DFT results

* Sc3MnFe8 in R3m: r2SCAN N_3d(EF) of Sc in states/(eV·Sc atom) 0.85, N_3d(EF) of Mn in states/(eV·Mn atom) 1.35, N_3d(EF) of Fe in states/(eV·Fe atom) 0.81
* Tl2CrS3 in C2/c: r2SCAN+rVV10 hull distance 111 meV atom⁻¹, E_coh 3.52 eV per atom, crystal density 6.26 g/cm3, ΔHf (incl. SOC) -0.520 eV per atom
* BiAu3O6 in C2/m: r2SCAN closest Au–O contact distance 1.98 angstrom, closest Bi–O contact distance 2.38 angstrom
* ScF3 in P6/mmm: r2SCAN electronic dielectric constant 2.01, ionic dielectric constant ε_ion 4.62, real part of the refractive index 1.42, optical anisotropy Δn 0.009, optical reflectivity at photon energies below Eg 0.030, electronic polarisability 4.29 Å³ per formula unit; vs experimental value: ScF3 (Pm-3m): refractive index 1.401 (at 589 nm, only one index listed)
* Fm-3m Al(110)/C2 BaTi2O5(10-1): r2SCAN+rVV10 closest atomic contact across the interface 1.80 angstrom, interface dipole Δ 0.157 eV
* B20 NiSi in P213: r2SCAN calculated band-gap energy 0.00 eV; vs experimental value: NiSi (Pnma): band gap 0 eV (metallic, no gap)
* ScMo2 in P63/mmc: r2SCAN with the coupling to phonons r2SCAN Sommerfeld coefficient 13.20 mJ/(mol K²)
* Ag2BiScS4 in P2/m: r2SCAN hull distance 39 meV atom⁻¹, E_coh 3.82 eV per atom, crystal density 5.93 g/cm3, ΔHf (incl. SOC) -0.793 eV per atom
* ThNi2Si2 in I4/mmm: PBEsol compression modulus 165 GPa
* Ba2OBrF in P3m1: r2SCAN+SOC magnitude of the valence-band spin splitting 63 meV, magnitude of the conduction-band spin splitting 0.00 meV
* Fm-3m Co2MnGa(100)/P4/nmm LaSF(101), fit 2: r2SCAN+rVV10 (remark: this method failed a lab check: work of separation) ideal work of separation 1.88 J m-2
* V4ZnC2S in P-6m2: SevenNet-0 (machine-learned potential) volume per atom 11.6 Å³ per atom
* BaSiN2 in Cmce, interstitial H atom (H_i): DD-RSH-CAM (+/-) defect level above the top of the valence band 3.09 eV, (+/-) defect level below the bottom of the conduction band 1.71 eV
* Ti3VCo4 in P4/mmm: r2SCAN closest V–Co contact distance 2.54 angstrom, closest Ti–Co contact distance 2.56 angstrom
* LaY2Si4 in Immm: r2SCAN volume-normalised absorption cross-section of a small spherical particle in water over 400–700 nm 16 μm²/μm³, volume-normalised absorption cross-section of a small spherical particle in water over 700–1350 nm 5.1 μm²/μm³
* HfSc3Ga4Sb4 in I4mm: PBEsol E_form -0.52 eV per atom